Li5SiN3 [No. 20] by DFT-PBE -> volume of the unit cell 315.0 Å³, number of atoms in the cell 36, volume per atom 8.750 Å³